First-principles data

| Crystal | Symmetry | Theory | Result |
|---|---|---|---|
| Ni4Co3Mn3 | P4mm | MACE-MPA-0 (machine-learned potential) | cell volume 114.7 Å³; number of atoms in the cell 10; volume per atom 11.47 Å³ |
| Ta2CuB2 | R-3m | r2SCAN | conventional cell volume (hexagonal axes, Z = 3) 179.6 Å³ |
| Cs2TeSe4 | C2/m | PBEsol | unit cell volume 483.0 Å³; number of atoms in the cell 14 |
| ScInAlN3 | P3m1 | PBEsol | volume of the conventional unit cell 64.13 Å³; number of formula units Z 1; volume per atom 10.69 Å³ |
| Pr7SiBr12 | R-3 | r2SCAN+rVV10 | cell volume V (hexagonal axes, Z = 3) 2001 Å³ |
| GePdNi2Si2 | P4mm | SCAN | unit-cell volume 79.29 Å³; number of formula units Z 1 |
| AlCr4V5 | P4/mmm | r2SCAN | volume of the unit cell 131.2 Å³; number of formula units Z 1; volume per atom 13.12 Å³ |
| CsRbK2ZnP2 | R3m | PBEsol | cell volume (hexagonal axes, 21 atoms) 764.9 Å³ |
| Mo15Ta | Pm-3m | r2SCAN | unit cell volume (16 atoms) 252.0 Å³ |
| BaLi4As2 | R-3m | PBEsol | conventional cell volume (hexagonal axes) 423.1 Å³; number of formula units Z 3 |
| Sn4Ag2Cu | C2/m | PET-OMat-S (machine-learned potential) | cell volume V 318.2 Å³; number of formula units Z 2 |
| SiGe | Pmc21 | PBE | unit-cell volume 265.1 Å³; number of atoms in the cell 12; volume per atom 22.09 Å³ |
| ZnBaOS | Cmc2_1 | PBEsol | conventional cell volume (Z = 4) 335.7 Å³ |
| Ti2CClF | P3m1 | r2SCAN+rVV10 | cell volume (5 atoms) 66.30 Å³ |
| SnTiBa2O6 | Fm-3m | rigid-ion Morse (force field) | unit-cell volume (40 atoms) 536.0 Å³; volume per atom 13.40 Å³ |
| Zr3Ge | P4_2/n | r2SCAN | cell volume 675.5 Å³; number of atoms in the cell 32; volume per atom 21.11 Å³ |
| InGaN2 | P-4m2 | WC | unit-cell volume 54.45 Å³; number of formula units Z 1; volume per atom 13.61 Å³ |
| LiLuPdSi | F-43m | PBEsol | cell volume (16 atoms) 248.6 Å³ |
| chalcopyrite AlLiTe2 | - | PBEsol | cell volume (16 atoms) 472.6 Å³ |
| In2Hg5Te8 | I-4m2 | r2SCAN+rVV10 | conventional cell volume (Z = 2) 1042 Å³; volume per atom 34.72 Å³ |
| W4Pd | Fmmm | r2SCAN | unit-cell volume (20 atoms) 314.2 Å³ |
| AuPtPd | P-3m1 | r2SCAN | unit cell volume (6 atoms) 95.22 Å³ |
| Rh2BaGe2 | I4/mmm | revTPSS | unit cell volume (10 atoms) 206.3 Å³; volume per atom 20.63 Å³ |
| Ga2ZnMgCa | I-4m2 | r2SCAN | unit cell volume 204.5 Å³; number of formula units Z 2 |